Calculated properties

When Ba2IrNSn (space group P4/mmm, #123) is calculated with r²SCAN+rVV10, the D(E_F) with spin-orbit interaction is 0.66 per eV per atom.